With DD-RSH-CAM, we obtain for Sb incorporated on the Te sublattice (Sb_Te) in LiVO2(TeO3) in No. 19 a (+/−) charge transition level above the VBM of 2.61 eV and a (+/−) charge transition level below the CBM of 2.63 eV.